GGA-PBEsol predicts that orthorhombic Mo3Ti [#71] has a resistivity at 300 K of 7.9 μΩ cm. r²SCAN predicts that rhombohedral Bi2HfO6Sr [#146] (6 GPa) has a volume of 14.7 Å³ per atom.